Computed values

CoAl(110) bonded to rock salt-structured TaN(001) / r²SCAN+rVV10 / contact angle: 81 degrees / spacing: 2.08 Å
Ca4AsPO (space group I4mm) / DFT-r2SCAN / highest polar longitudinal frequency: 487 cm-1
CoZrSc4 (space group P4/mmm) / DFT-r2SCAN / formation energy: -0.08 eV/atom
Ga3CuP2Te2 (space group P-4m2) / PET-OMat-S+D3(BJ) (machine-learned potential) / lowest optical phonon at the zone centre (negative if imaginary): 48.33 cm⁻¹
Zn2GeSiP4 (space group I-4), Al substituting for Zn (Al_Zn), 2a site (0, 0, 0), most favorable growth conditions for the defect / r²SCAN with HSE06 band edges / formation energy with Fermi level in mid gap: 0.17 eV
AlZnON (space group Pca21) / DFT-r2SCAN / elastic constant (C44): 68.0 GPa / elastic constant (C55): 78.0 GPa / elastic constant (C66): 72.6 GPa
TaSnO3 (space group C2) / DFT-r2SCAN / lattice constant a: 5.292 Å / lattice constant b: 9.215 Å / lattice constant c: 7.056 Å
Sn2Ga2Ti (space group P4/nmm) / DFT-r2SCAN / formation energy: -0.17 eV/atom
MgCdZn5Te7 (space group R3m) / DD-PBE0 / computed band gap: 1.75 eV
CaBi2Te4 (space group R-3m), at 300 K / r²SCAN+rVV10 / frequency below which heat is carried in 100 nm grains (50%): 38 cm-1 / frequency below which heat is carried in 100 nm grains (90%): 87 cm-1
Nb2Ti3Sr4O15 (space group R-3m) / DFT-r2SCAN / density: 5.04 g/cm³ / energy above competing phases: 31 meV/atom / cohesive energy: 6.48 eV/atom
Mo4BiAgO14 (space group I4), holes / HSE06+SOC (remark: The holes are so heavy that they may hop rather than move in bands, which the calculation assumes) / Seebeck coefficient at 900 K (doping 1e+18 per cm³): 788 μV/K / Seebeck coefficient at 900 K (doping 1e+19 per cm³): 590 μV/K / Seebeck coefficient at 900 K (doping 1e+20 per cm³): 391 μV/K / Seebeck coefficient at 900 K (doping 1e+21 per cm³): 190 μV/K